* TaZrS<sub>2</sub>Te<sub>2</sub> (P3m1): DFT (LDA) (remark: doubtful: it includes the strain energy of another functional's geometry) formation energy from the elements -0.98 eV atom⁻¹
* NpRb<sub>2</sub>O<sub>5</sub> (P4/mmm): DFT (r2SCAN) formation energy from the elements -2.22 eV atom⁻¹
* Zn<sub>2</sub>SrO<sub>3</sub> (Immm): SevenNet-0 (machine-learned potential) formation energy from the elements -1.86 eV atom⁻¹
* Zn<sub>5</sub>Zr (Cmmm): DFT (r2SCAN) formation energy from the elements -0.19 eV atom⁻¹
* Ba₄AsBr₅ (Immm): DFT (r2SCAN) formation energy from the elements -2.26 eV atom⁻¹
* La<sub>2</sub>OI<sub>3</sub> (C2/m): r2SCAN+rVV10 formation energy from the elements -2.32 eV atom⁻¹
* potassium tin lead fluoride K₂SnPbF₆ (Pm): PET-MAD-S 1.6+D3(BJ) (machine-learned potential) formation energy from the elements -2.72 eV atom⁻¹
* AgPdY (Cmcm): DFT (r2SCAN) formation energy from the elements -0.64 eV atom⁻¹